{"formula": "monoclinic NiLiSe2S2", "sg": "#10", "xc": "DFT (PBE)", "unit cell volume [Å³]": 109.8, "number of atoms in the cell": 6}
{"formula": "tetragonal Ba2NbTiO6", "sg": "#123", "xc": "PET-OMat-S (machine-learned potential)", "conventional cell volume [Å³]": 137.6, "number of atoms in the cell": 10}
{"formula": "Na5MgGeSb", "sg": "P-6m2", "xc": "r²SCAN+rVV10", "cell volume V [Å³]": 208.8, "number of formula units Z": 1, "volume per atom [Å³]": 26.10}
{"formula": "tetragonal InAu2N", "sg": "#123", "xc": "DFT (PBEsol)", "volume of the unit cell (4 atoms) [Å³]": 89.16}
{"formula": "CaBeB", "sg": "P63/mmc", "xc": "DFT (r2SCAN)", "volume of the unit cell (Z = 2) [Å³]": 89.34}
{"formula": "orthorhombic Ni3Cu2Ga", "sg": "#65", "xc": "DFT (PBEsol)", "unit cell volume (Z = 2) [Å³]": 133.0}
{"formula": "monoclinic RuSiP", "sg": "#14", "xc": "DFT (r2SCAN)", "cell volume (Z = 4) [Å³]": 178.6, "volume per atom [Å³]": 14.88}
{"formula": "cubic In2PAs", "sg": "#198", "xc": "DFT (r2SCAN)", "volume of the conventional unit cell [Å³]": 397.0, "number of atoms in the cell": 16, "volume per atom [Å³]": 24.81}
{"formula": "monoclinic MoSn3S8", "sg": "#6", "xc": "rev-vdW-DF2", "conventional cell volume [Å³]": 266.0, "number of formula units Z": 1}
{"formula": "YAgCu", "sg": "I4mm", "xc": "r²SCAN-L", "volume of the conventional unit cell [Å³]": 117.8, "number of atoms in the cell": 6, "volume per atom [Å³]": 19.63}
{"formula": "delafossite LaCuO2", "sg": "R-3m", "xc": "AM05", "conventional cell volume (hexagonal axes) [Å³]": 213.4, "number of atoms in the cell": 12}
{"formula": "Rb2KCrF6", "sg": "Fm-3m", "xc": "MACE-MPA-0+D3(BJ) (machine-learned potential)", "volume of the conventional unit cell [Å³]": 720.1, "number of atoms in the cell": 40}